DFT results

Compound & Symmetry & Case & Functional & Heat of solution of Mo [eV] & Heat of solution of Mo at saturation [eV] & Change of volume by one atom of Mo [Å³] \\
\hline
HfW7 & C2/m & dilute Mo solute & r2SCAN & -0.80 & -0.77 & -3.9 \\